{"compound": "AgCuLa₂O₂Te₂", "space_group": "No. 115", "method": "DFT-r2SCAN", "per-atom electron population of the occupied Ag(4d) states": 9.9, "VBM-referenced center of mass of the occupied Ag 4d partial DOS [eV]": -4.60, "per-atom electron population of the occupied La(5d) states": 1.4, "VBM-referenced center of mass of the occupied La 5d partial DOS [eV]": -4.08, "per-atom electron population of the occupied La(4f) states": 0.2, "VBM-referenced center of mass of the occupied La 4f partial DOS [eV]": -3.12}